DFT results

Within r2SCAN, Mn4AsTe3 (space group P-43m, #215) is found to have a bulk elastic modulus of 44 GPa. Within r2SCAN, Ti4GaGeN2 (space group P-6m2) is found to have a bulk elastic modulus of 177 GPa. Within r2SCAN, magnesium selenite (MgSeO3) (space group Pnma, #62) is found to have a bulk elastic modulus of 94 GPa. Within r2SCAN, Ca2RuRhGe2 (space group P-4m2, #115) is found to have a bulk elastic modulus of 77 GPa. Y3Co3Si7 (space group Amm2, #38) was studied in r2SCAN, where its bulk elastic modulus equals 133 GPa. MgRhIrAl (space group F-43m, #216) was studied in r2SCAN, where its bulk elastic modulus equals 190 GPa. Within HSE06, YScAg2Ge2 (space group P3m1) is found to have a bulk elastic modulus of 90 GPa. Mo2C (space group P-31m) was studied in r2SCAN, where its bulk elastic modulus equals 311 GPa. Experimentally, Mo2C (phase not stated) has a bulk modulus of 307 GPa. ScInAl2N4 (space group R3m) was studied in PET-OMat-S (machine-learned potential), where its bulk elastic modulus equals 208 GPa. Within r2SCAN, Cs3La(N3)6 (space group P-1, #2) is found to have a bulk elastic modulus of 22 GPa. Within r2SCAN, Mg2Hg2S3Se (space group Cmm2, #35) is found to have a bulk elastic modulus of 56 GPa. CsRbZn2As2 (space group P-3m1) was studied in PET-OMat-S (machine-learned potential), where its bulk elastic modulus equals 27 GPa.